Calculated properties

Formula, Symmetry, Case, Method, Remark, Result
La2Ni3AuSn4, P-4m2, -, r²SCAN, -, energy above hull 23 meV/atom; cohesive energy 4.43 eV/atom; states at Fermi level 0.49 per eV per atom; unenhanced Sommerfeld coefficient 11.6 mJ/(mol K²); density 8.82 g/cm³; formation energy with spin-orbit coupling -0.606 eV/atom
La2Pt6BSb, "Cm, no. 8", -, r²SCAN, -, energy above hull 70 meV/atom; cohesive energy 5.98 eV/atom; states at Fermi level 0.40 per eV per atom; unenhanced Sommerfeld coefficient 9.5 mJ/(mol K²); density 13.29 g/cm³; formation energy with spin-orbit coupling -0.866 eV/atom
BaSr2RhO5, "Immm, no. 71", -, r²SCAN, -, vibrational entropy (50 K) 18.0 J/(mol K); vibrational entropy (100 K) 63.0 J/(mol K); vibrational entropy (200 K) 152.1 J/(mol K); vibrational entropy (298 K) 223.2 J/(mol K); vibrational entropy (600 K) 365.4 J/(mol K); vibrational entropy (1000 K) 477.0 J/(mol K)
AcReH9, "P63/mmc, no. 194", -, r²SCAN, -, energy above hull 0.0 meV/atom; cohesive energy 3.19 eV/atom; states at Fermi level 0.13 per eV per atom; unenhanced Sommerfeld coefficient 3.4 mJ/(mol K²); density 7.02 g/cm³; formation energy with spin-orbit coupling -0.265 eV/atom
Au4Al, -, -, r²SCAN, -, volume change on forming from the elements -1.32 %; heat of formation -102.5 kJ/mol; energy above competing phases -6.0 kJ/mol; Young's modulus 61.2 GPa; bulk modulus 142 GPa; shear modulus 21 GPa
Ni2W2Si3Ge, P4mm, +1.5% shear strain between [100] and [001], PBEsol+DMFT, -, electronic heat capacity coefficient γ 14.488 mJ/(mol K²)
Ba4Sr15Mg, "P4/mmm, no. 123", -, r²SCAN, -, energy above hull 26 meV/atom; cohesive energy 1.83 eV/atom; states at Fermi level 0.62 per eV per atom; unenhanced Sommerfeld coefficient 29.4 mJ/(mol K²); density 2.78 g/cm³
"non-crystalline TiO2–TeO2 (10 mol% TiO2, 90 mol% TeO2)", -, -, r2SCAN+rVV10, a learned potential made the glass, vibrational entropy at 300 K 2.87 k_B per atom; zero-point energy 62.3 meV/atom